SrCaNF in R3m, No. 160, V_{Sr} / HSE06 hybrid DFT / (4+/3+) thermodynamic transition level above the valence band edge 0.86 eV / (4+/3+) thermodynamic transition level below the conduction band edge 1.99 eV / (+/2−) thermodynamic transition level above the valence band edge 1.23 eV / (+/2−) thermodynamic transition level below the conduction band edge 1.62 eV
InGaZnO4 in P2/m, Al on Ga's site next to interstitial F, an ordered alloy / HSE06 hybrid DFT (remark: Al_Ga–F_i can rearrange into a lower defect) / (0/−) thermodynamic transition level above the valence band edge 0.97 eV / (0/−) thermodynamic transition level below the conduction band edge 2.01 eV
ZrS₂ (zirconium sulfide) in R3̄m, No. 166, V_{Zr} / HSE06 hybrid DFT / (0/2−) thermodynamic transition level above the valence band edge 1.33 eV / (0/2−) thermodynamic transition level below the conduction band edge 0.30 eV
2H-WSe₂, Rh_{W} / r2SCAN+rVV10 with HSE06 band edges / (+/0) thermodynamic transition level above the valence band edge 0.57 eV / (+/0) thermodynamic transition level below the conduction band edge 0.93 eV / (0/−) thermodynamic transition level above the valence band edge 0.77 eV / (0/−) thermodynamic transition level below the conduction band edge 0.73 eV / (−/2−) thermodynamic transition level above the valence band edge 1.39 eV / (−/2−) thermodynamic transition level below the conduction band edge 0.11 eV
ordered Mg₀.₈Cd₀.₂S in I4̄m2, No. 119, Hᵢ / DD-RSH-CAM / (+/−) thermodynamic transition level above the valence band edge 3.03 eV / (+/−) thermodynamic transition level below the conduction band edge 1.70 eV
A-type La₂O₃, Si_{La}–Si_{La} center / r2SCAN meta-GGA / (3+/2+) thermodynamic transition level above the valence band edge 0.03 eV / (2+/0) thermodynamic transition level above the valence band edge 3.55 eV
B2CS in I-42d, Al on C's site / r2SCAN with HSE06 band edges / (2+/+) thermodynamic transition level above the valence band edge 0.18 eV / (2+/+) thermodynamic transition level below the conduction band edge 2.04 eV / (+/0) thermodynamic transition level above the valence band edge 0.77 eV / (+/0) thermodynamic transition level below the conduction band edge 1.45 eV / (0/−) thermodynamic transition level above the valence band edge 1.39 eV / (0/−) thermodynamic transition level below the conduction band edge 0.83 eV
Al2SbAs in P-4m2, interstitial As / r2SCAN+rVV10 with HSE06 band edges / (0/−) thermodynamic transition level above the valence band edge 0.74 eV / (0/−) thermodynamic transition level below the conduction band edge 0.59 eV
Sr₂GaNbO₆ (strontium gallium niobium oxide) in I4/m, No. 87, V_{Nb} / HSE06 hybrid DFT / (3+/2+) thermodynamic transition level above the valence band edge 0.96 eV / (3+/2+) thermodynamic transition level below the conduction band edge 4.00 eV / (−/5−) thermodynamic transition level above the valence band edge 1.96 eV / (−/5−) thermodynamic transition level below the conduction band edge 3.00 eV
HfS₃ (hafnium sulfide) in P2₁/m, No. 11, F_{S}, Wyckoff 2e, x = 0.74, y = 0.25, z = 0.45 / DD-RSH-CAM (remark: further charges may be stable) / (+/0) thermodynamic transition level above the valence band edge 2.15 eV / (+/0) thermodynamic transition level below the conduction band edge 0.10 eV
aragonite CaCO₃ in Pnma, No. 62, Pr_{Ca} / HSE06 hybrid DFT (remark: 4f levels left out) / (+/−) thermodynamic transition level above the valence band edge 4.33 eV / (+/−) thermodynamic transition level below the conduction band edge 1.89 eV
Ag3PS4 in Pmn21, interstitial Ag / DD-RSH-CAM / (+/−) thermodynamic transition level above the valence band edge 2.06 eV / (+/−) thermodynamic transition level below the conduction band edge 0.61 eV
Ca₉CdO₁₀ (calcium cadmium oxide) in C2/m, No. 12, In_{Cd} / HSE06 hybrid DFT / (+/−) thermodynamic transition level above the valence band edge 4.21 eV / (+/−) thermodynamic transition level below the conduction band edge 0.88 eV
K2NiF4-type Ca₂GeO₄, Caᵢ / r2SCAN with HSE06 band edges (remark: further charges may be stable) / (2+/0) thermodynamic transition level above the valence band edge 4.95 eV
LiNbO3-type ZnGeO₃, F_{O} / HSE06 hybrid DFT / (+/0) thermodynamic transition level above the valence band edge 3.67 eV / (+/0) thermodynamic transition level below the conduction band edge 0.01 eV
V₂O₅ (vanadium oxide) in C2/m, No. 12, F_{O}, 4i site at (0.15, 0, 0.48) / r2SCAN+rVV10 with HSE06 band edges (remark: further charges may be stable) / (+/0) thermodynamic transition level above the valence band edge 2.62 eV / (+/0) thermodynamic transition level below the conduction band edge 0.52 eV